Simulation summary

formula, symmetry, case, functional, remark, surface energy σ [J/m²]
monoclinic TbO(OH), "P21/m, #11", "(100) slab, outermost layer H, subsurface 2 O", DFT (r2SCAN), -, 0.72
Mg2ScS3, P-3m1, (01-13) surface, r2SCAN+rVV10, -, 0.83
monoclinic CaMnSi2O6 (11-1), "C2/c, #15", "outermost layer CaO, subsurface Si", r2SCAN+U, -, 1.06
monoclinic La5Hg2 (111), "C2/c, #15", -, DFT (r2SCAN), -, 0.85
monoclinic Bi3AsSe3 (001), "P21/m, #11", -, DFT (r2SCAN), -, 0.11
trigonal Sr3Mg2Cu2As4 (01-11), "P-3m1, #164", "outermost layer Sr (out of SrAs), subsurface Cu, As (out of SrAs) and As", DFT (r2SCAN), -, 0.95
monoclinic Zr8N5 (110), "C2/m, #12", -, DFT (r2SCAN), -, 2.06
valentinite (Sb2O3), -, "(010) slab, outermost layer O, subsurface Sb", DFT (r2SCAN), -, 0.30
wurtzite-derived Zn2SbN3, Cmc21, (010) surface, DFT (r2SCAN), -, 1.34
MgHgTe2, I-42d, (110) surface, r2SCAN+rVV10, -, 0.35
rhombohedral Cs2LiAs7 (01-12), "R3m, #160", -, r2SCAN+rVV10, perhaps lowered by a distortion, 0.31
orthorhombic Cr4C3N (110), "Fmm2, #42", NSP calculation, DFT (r2SCAN), -, 3.65
tetragonal ZrTi4Be5 (001), "P4/mmm, #123", -, DFT (r2SCAN), -, 2.47
hexagonal Sr3Mg6Sn2Si3 (10-12), "P63/m, #176", -, DFT (r2SCAN), -, 0.76
Ag2HgSnSe2S2, C2, (110) surface, r2SCAN+rVV10, -, 0.42
Bi3Ru3O11, Pn-3, (100) surface, DFT (r2SCAN), -, 0.87
tetragonal Ba2UCuO6 (100), "I4/m, #87", thickness t = 5.7 Å, DFT (r2SCAN), -, 0.93
MgPd5Te, P4/mmm, (113) surface, DFT (PBEsol), -, 1.33
rocksalt TmN (110), -, "outermost layer TmN, subsurface TmN", DFT (r2SCAN), -, 2.68
HfGe, Fm-3m, "(111) surface, ending in half a plane of Ge over Hf", DFT (r2SCAN), -, 2.45
orthorhombic GeAs2S (011), "Pmn21, #31", -, r2SCAN+rVV10, -, 0.57
monoclinic Na3Sr5Nb4V4O24 (22-1), "C2, #5", -, DFT (r2SCAN), -, 1.11
trigonal MgLaAu2Zn2 (10-10), "P-3m1, #164", thickness t = 11.6 Å, DFT (r2SCAN), -, 1.25
orthorhombic Cd4HgSSe4 (100), "Imm2, #44", thickness t = 4.3 Å, DFT (r2SCAN), -, 0.29